Simulation summary

CdAlSbTe [R3m, no. 160], N replacing Te; hybrid DFT (HSE06); (-/0) acceptor level above the valence band 0.05 eV; (-/0) acceptor level below the conduction band 1.73 eV
antifluorite Mg2Sn [Fm-3m], interstitial Li; r2SCAN with HSE06 band edges; (0/+) donor level above the valence band 0.19 eV; (0/+) donor level below the conduction band 0.01 eV
AgNb$_{3}$O$_{8}$ [Ibam, no. 72], interstitial O; r2SCAN with HSE06 band edges (remark: further charges may be stable); (0/+) donor level above the valence band 1.11 eV; (0/+) donor level below the conduction band 1.93 eV; (2-/0) transition level above the valence band 1.64 eV
CaO$_{2}$ [C2/c, no. 15], missing O atom; DD-RSH-CAM; (-/0) acceptor level above the valence band 3.94 eV; (-/0) acceptor level below the conduction band 3.64 eV; (2-/-) double acceptor level above the valence band 4.04 eV; (2-/-) double acceptor level below the conduction band 3.54 eV